With r2SCAN, we obtain for BiIrS (P213) a mean phonon frequency ⟨ω⟩ for Bi atoms of 124 cm-1, a mean phonon frequency ⟨ω⟩ for Ir atoms of 137 cm-1 and a mean phonon frequency ⟨ω⟩ for S atoms of 295 cm-1.
With r2SCAN, we obtain for Fe5Ni4 (I4/mmm) a mean phonon frequency ⟨ω⟩ for Fe atoms of 213 cm-1 and a mean phonon frequency ⟨ω⟩ for Ni atoms of 193 cm-1.
With r²SCAN+U+rVV10, we obtain for Co(NO3)2·2H2O (No. 14) a mean phonon frequency ⟨ω⟩ for Co atoms of 201 cm-1, a mean phonon frequency ⟨ω⟩ for N atoms of 938 cm-1, a mean phonon frequency ⟨ω⟩ for H atoms of 1683 cm-1 and a mean phonon frequency ⟨ω⟩ for O atoms of 478 cm-1.
With r²SCAN+rVV10, we obtain for ordered In0.875Al0.125As (No. 216) a mean phonon frequency ⟨ω⟩ for In atoms of 122 cm-1, a mean phonon frequency ⟨ω⟩ for Al atoms of 277 cm-1 and a mean phonon frequency ⟨ω⟩ for As atoms of 174 cm-1.
Calculations on CdAs2 (I4122) with r²SCAN+rVV10 yield a mean phonon frequency ⟨ω⟩ for Cd atoms of 93 cm-1 and a mean phonon frequency ⟨ω⟩ for As atoms of 169 cm-1.
With r2SCAN, we obtain for CsAgF3 (No. 140) a phonon band centre of 175 cm-1, a first-moment Debye temperature of 335 K, a largest gap in the vibrational density of states (VDOS) of 0 cm-1, a ZPVE of 32.5 meV per atom and a specific heat capacity at constant volume cV (T = 298 K) of 0.388 J g⁻¹ K⁻¹.
With r²SCAN+U, we obtain for CoFeGe2O6 (No. 15) a mean phonon frequency ⟨ω⟩ for Co atoms of 198 cm-1, a mean phonon frequency ⟨ω⟩ for Fe atoms of 211 cm-1, a mean phonon frequency ⟨ω⟩ for Ge atoms of 294 cm-1 and a mean phonon frequency ⟨ω⟩ for O atoms of 469 cm-1.
With r2SCAN, we obtain for half-Heusler ErNiSb a mean phonon frequency ⟨ω⟩ for Er atoms of 118 cm-1, a mean phonon frequency ⟨ω⟩ for Ni atoms of 165 cm-1 and a mean phonon frequency ⟨ω⟩ for Sb atoms of 141 cm-1.
Calculations on 8H perovskite NaBa4Ru3O12 with r2SCAN yield a mean phonon frequency ⟨ω⟩ for Na atoms of 268 cm-1, a mean phonon frequency ⟨ω⟩ for Ba atoms of 93 cm-1, a mean phonon frequency ⟨ω⟩ for Ru atoms of 254 cm-1 and a mean phonon frequency ⟨ω⟩ for O atoms of 394 cm-1.
Calculations on LaFe2P2 (No. 139) with r2SCAN yield a mean phonon frequency ⟨ω⟩ for La atoms of 101 cm-1, a mean phonon frequency ⟨ω⟩ for Fe atoms of 212 cm-1 and a mean phonon frequency ⟨ω⟩ for P atoms of 280 cm-1.
With r²SCAN+U, we obtain for MnAlF5 (No. 15) a mean phonon frequency ⟨ω⟩ for Mn atoms of 193 cm-1, a mean phonon frequency ⟨ω⟩ for Al atoms of 467 cm-1 and a mean phonon frequency ⟨ω⟩ for F atoms of 315 cm-1.
With r²SCAN+rVV10, we obtain for α-BeI2 a mean phonon frequency ⟨ω⟩ for Be atoms of 406 cm-1 and a mean phonon frequency ⟨ω⟩ for I atoms of 80 cm-1.
With r²SCAN+U, we obtain for ZnMnCr2F8 (No. 12) a mean phonon frequency ⟨ω⟩ for Zn atoms of 183 cm-1, a mean phonon frequency ⟨ω⟩ for Mn atoms of 195 cm-1, a mean phonon frequency ⟨ω⟩ for Cr atoms of 242 cm-1 and a mean phonon frequency ⟨ω⟩ for F atoms of 275 cm-1.
With r2SCAN, we obtain for Ca2WO5 (No. 5) a mean phonon frequency ⟨ω⟩ for Ca atoms of 232 cm-1, a mean phonon frequency ⟨ω⟩ for W atoms of 191 cm-1 and a mean phonon frequency ⟨ω⟩ for O atoms of 442 cm-1.
With r²SCAN+U, we obtain for SrMnSi2O6 (C2/c) a mean phonon frequency ⟨ω⟩ for Sr atoms of 138 cm-1, a mean phonon frequency ⟨ω⟩ for Mn atoms of 196 cm-1, a mean phonon frequency ⟨ω⟩ for Si atoms of 579 cm-1 and a mean phonon frequency ⟨ω⟩ for O atoms of 491 cm-1.
Calculations on pyrite-type MnS2 with r2SCAN yield a mean phonon frequency ⟨ω⟩ for Mn atoms of 142 cm-1 and a mean phonon frequency ⟨ω⟩ for S atoms of 248 cm-1.
Calculations on Li2VO(SO4)2 (I4cm) with r²SCAN+U yield a mean phonon frequency ⟨ω⟩ for Li atoms of 388 cm-1, a mean phonon frequency ⟨ω⟩ for V atoms of 335 cm-1, a mean phonon frequency ⟨ω⟩ for S atoms of 691 cm-1 and a mean phonon frequency ⟨ω⟩ for O atoms of 509 cm-1.
With r²SCAN+U, we obtain for CuMg2Co3O8 (No. 160) a mean phonon frequency ⟨ω⟩ for Cu atoms of 194 cm-1, a mean phonon frequency ⟨ω⟩ for Mg atoms of 363 cm-1, a mean phonon frequency ⟨ω⟩ for Co atoms of 345 cm-1 and a mean phonon frequency ⟨ω⟩ for O atoms of 497 cm-1.
Calculations on GaSCl (No. 31) with r²SCAN+rVV10 yield a mean phonon frequency ⟨ω⟩ for Ga atoms of 187 cm-1, a mean phonon frequency ⟨ω⟩ for S atoms of 280 cm-1 and a mean phonon frequency ⟨ω⟩ for Cl atoms of 172 cm-1.
With r2SCAN, we obtain for Lu6IrO12 (R-3) a mean phonon frequency ⟨ω⟩ for Lu atoms of 135 cm-1, a mean phonon frequency ⟨ω⟩ for Ir atoms of 202 cm-1 and a mean phonon frequency ⟨ω⟩ for O atoms of 433 cm-1.
Calculations on K4SnTe2Se2 (No. 62) with r²SCAN+rVV10 yield a mean phonon frequency ⟨ω⟩ for K atoms of 101 cm-1, a mean phonon frequency ⟨ω⟩ for Sn atoms of 143 cm-1, a mean phonon frequency ⟨ω⟩ for Te atoms of 78 cm-1 and a mean phonon frequency ⟨ω⟩ for Se atoms of 116 cm-1.
With r2SCAN, we obtain for YAgHfS4 (No. 74) a mean phonon frequency ⟨ω⟩ for Ag atoms of 76 cm-1, a mean phonon frequency ⟨ω⟩ for Y atoms of 146 cm-1, a mean phonon frequency ⟨ω⟩ for Hf atoms of 108 cm-1 and a mean phonon frequency ⟨ω⟩ for S atoms of 247 cm-1.
Calculations on LaCuO2 (No. 194) with r2SCAN yield a mean phonon frequency ⟨ω⟩ for La atoms of 129 cm-1, a mean phonon frequency ⟨ω⟩ for Cu atoms of 163 cm-1 and a mean phonon frequency ⟨ω⟩ for O atoms of 391 cm-1.
Calculations on MnRh2Te2Se2 (No. 12) with r2SCAN yield a phonon band centre of 145 cm-1, a first-moment Debye temperature of 277 K, a largest gap in the vibrational density of states (VDOS) of 0 cm-1, a ZPVE of 26.9 meV per atom and a specific heat capacity at constant volume cV (T = 298 K) of 0.248 J g⁻¹ K⁻¹.
Calculations on ZnO (No. 160) with r2SCAN yield a mean phonon frequency ⟨ω⟩ for Zn atoms of 185 cm-1 and a mean phonon frequency ⟨ω⟩ for O atoms of 452 cm-1.
Calculations on Sn2WO5 (No. 14) with r²SCAN+rVV10 yield a mean phonon frequency ⟨ω⟩ for Sn atoms of 123 cm-1, a mean phonon frequency ⟨ω⟩ for W atoms of 193 cm-1 and a mean phonon frequency ⟨ω⟩ for O atoms of 434 cm-1.
With r2SCAN, we obtain for In2Sn3S7 (P21/m) a mean phonon frequency ⟨ω⟩ for In atoms of 115 cm-1, a mean phonon frequency ⟨ω⟩ for Sn atoms of 93 cm-1 and a mean phonon frequency ⟨ω⟩ for S atoms of 218 cm-1.
Calculations on RbSeH (P21/m) with r²SCAN+rVV10 yield a mean phonon frequency ⟨ω⟩ for Rb atoms of 69 cm-1, a mean phonon frequency ⟨ω⟩ for H atoms of 990 cm-1 and a mean phonon frequency ⟨ω⟩ for Se atoms of 80 cm-1.
Calculations on As2Te2Se (No. 166) with r²SCAN+rVV10 yield a mean phonon frequency ⟨ω⟩ for As atoms of 113 cm-1, a mean phonon frequency ⟨ω⟩ for Te atoms of 97 cm-1 and a mean phonon frequency ⟨ω⟩ for Se atoms of 113 cm-1.
Calculations on U2(C2O4)F6·2H2O (No. 15) with r²SCAN+U yield a mean phonon frequency ⟨ω⟩ for U atoms of 130 cm-1, a mean phonon frequency ⟨ω⟩ for H atoms of 1684 cm-1, a mean phonon frequency ⟨ω⟩ for C atoms of 968 cm-1, a mean phonon frequency ⟨ω⟩ for O atoms of 482 cm-1 and a mean phonon frequency ⟨ω⟩ for F atoms of 267 cm-1.
Calculations on Sr3NiScO6 (No. 15) with r²SCAN+U yield a mean phonon frequency ⟨ω⟩ for Sr atoms of 149 cm-1, a mean phonon frequency ⟨ω⟩ for Ni atoms of 295 cm-1, a mean phonon frequency ⟨ω⟩ for Sc atoms of 298 cm-1 and a mean phonon frequency ⟨ω⟩ for O atoms of 381 cm-1.
Calculations on TiFeRuSn (No. 216) with r2SCAN yield a phonon band centre of 201 cm-1, a first-moment Debye temperature of 386 K, a largest gap in the vibrational density of states (VDOS) of 0 cm-1, a ZPVE of 37.4 meV per atom and a specific heat capacity at constant volume cV (T = 298 K) of 0.284 J g⁻¹ K⁻¹.